First-principles data

When ternary skutterudite Ge3Ir2Se3 in R-3, #148 (wavelength: 470, thickness: 500, diameter: 20, bias: 1.2, gap: HSE06, bands: semilocal) is calculated with a photodiode's simulation (drift-diffusion, with HSE06's gap and AMSET on r²SCAN's bands), the photodiode bandwidth is 27.21 GHz, the quantum efficiency at 470 nm is 100 %, the bandwidth-efficiency product is 27.18 GHz and the saturation current density is 8276.8 A/cm².